When CsKS [Pnma] is calculated with GGA-PBEsol, the change of the mean refractive index with pressure is 16.58 10⁻³ per GPa, the largest stress-optic coefficient is 7.31 per TPa, the largest acousto-optic figure of merit for longitudinal sound is 8.11 10⁻¹⁵ s³/kg and the largest Brillouin figure n⁷p²/ρv is 137.7 10⁻⁹ m² s/kg.